DFT results

When Sr2MgSn6 (P-3m1) is calculated with r2SCAN meta-GGA, the states at the Fermi level per eV per atom of its element (Sr 4d) is 0.26, the states at the Fermi level per eV per atom of its element (Sn 5s) is 0.065 and the states at the Fermi level per eV per atom of its element (Sn 5p) is 0.41.